Simulation summary

Calculations on cubic Y₃ScO in #221 with r2SCAN meta-GGA yield a cell volume of 115.9 Å³ and a number of formula units Z of 1. With r2SCAN meta-GGA, we obtain for Ta6NiRh in Pm-3 a cell volume (Z = 1) of 132.8 Å³. Calculations on tetragonal Ni₂PdSi in #140 with GGA-PBE yield a cell volume of 195.4 Å³ and a number of formula units Z of 4. Calculations on orthorhombic Ta₃CoB₄ in #63 with r2SCAN meta-GGA yield a cell volume of 329.6 Å³ and a number of atoms in the cell of 32. With MACE-MPA-0 (machine-learned potential), we obtain for AgCuTeO in P4/nmm a cell volume of 160.3 Å³ and a number of formula units Z of 2. Calculations on monoclinic CaMgZnN₂ in #10 with r2SCAN meta-GGA yield a cell volume (10 atoms) of 126.4 Å³. Calculations on tetragonal Li₆ZnO₄ in #137 with GGA-PBE yield a cell volume (22 atoms) of 201.9 Å³. Calculations on hexagonal SrAgP in #194 with r2SCAN meta-GGA yield a cell volume (6 atoms) of 139.9 Å³. Calculations on tetragonal Mo₃Tc₂Si₃ in #87 with r2SCAN meta-GGA yield a cell volume (32 atoms) of 442.6 Å³. Calculations on tetragonal AuZn₂ in #139 with r2SCAN meta-GGA yield a cell volume (6 atoms) of 91.62 Å³. Calculations on triclinic C₉H₇P₃ in #2 with r²SCAN+D3(BJ) yield a cell volume (38 atoms) of 496.1 Å³. Calculations on rhombohedral CaHfN₂ in #166 with r²SCAN+rVV10 yield a cell volume (hexagonal axes) of 154.8 Å³, a number of formula units Z of 3 and a volume per atom of 12.90 Å³. With r²SCAN+rVV10, we obtain for monoclinic Bi₅S₇ in #12 a cell volume (Z = 2) of 616.6 Å³. Calculations on cubic SnCoGe in #216 with r2SCAN meta-GGA yield a cell volume of 204.4 Å³ and a number of formula units Z of 4. Calculations on trigonal TaSi₃C₄ in #156 with GGA-PBEsol yield a cell volume (Z = 1) of 89.87 Å³ and a volume per atom of 11.23 Å³. Calculations on AlB2-type TiB2 in P6/mmm with GGA-PBE yield a cell volume (Z = 1) of 25.64 Å³. With N12, we obtain for rhombohedral Zr₂GaC in #166 a cell volume (hexagonal axes) of 195.5 Å³ and a number of atoms in the cell of 12. Calculations on Ca2Au3As in Cmce with r2SCAN meta-GGA yield a cell volume of 1056 Å³ and a number of atoms in the cell of 48. Calculations on monoclinic Ga₂PAs in #11 with GGA-PBEsol yield a cell volume of 172.4 Å³, a number of formula units Z of 2 and a volume per atom of 21.55 Å³. Calculations on CaNiRuGe2 in I-4m2 with HSE06 hybrid DFT yield a cell volume of 170.8 Å³, a number of formula units Z of 2 and a volume per atom of 17.08 Å³. Calculations on rhombohedral Fe₅NiO₈ in #166 with GGA-PBEsol (remark: not the ground state) yield a cell volume (hexagonal axes) of 431.5 Å³ and a number of formula units Z of 3. With r2SCAN meta-GGA, we obtain for hexagonal TaW₂AlC₂ in #194 a cell volume (12 atoms) of 151.7 Å³ and a volume per atom of 12.64 Å³. Calculations on hexagonal NbNi₂ in #191 with HSE06 hybrid DFT yield a cell volume (3 atoms) of 38.33 Å³. Calculations on trigonal MgCd₂SnS₄ in #156 with GGA-PBEsol yield a cell volume of 208.1 Å³ and a number of atoms in the cell of 8. With r²SCANh, we obtain for spinel cadmium iron oxide a cell volume (56 atoms) of 656.9 Å³. Calculations on CsAuAs in Cmce with r2SCAN meta-GGA yield a cell volume of 803.5 Å³ and a number of atoms in the cell of 24. With r2SCAN meta-GGA, we obtain for hexagonal Zr₃CoNi₂Zn₃ in #189 a cell volume (Z = 1) of 138.6 Å³. With HSE06 hybrid DFT, we obtain for rhombohedral Al₆Pb₅ in #167 a cell volume (hexagonal axes, Z = 6) of 1766 Å³. Calculations on orthorhombic C₁₀H₆As₄O₄ in #69 with r²SCAN+D3(BJ)-ATM yield a cell volume of 1432 Å³ and a number of atoms in the cell of 96. Calculations on Co2V2O5(SeO3)2 in P21/m with r²SCAN+U yield a cell volume of 443.7 Å³ and a number of atoms in the cell of 34. Calculations on orthorhombic Ru₆Sn₅P in #71 with HSE06 hybrid DFT yield a cell volume of 376.4 Å³ and a number of atoms in the cell of 24. Calculations on monoclinic Sc₄Ni₄GaSi₃ in #10 with GGA-PBEsol yield a cell volume of 168.2 Å³ and a number of formula units Z of 1.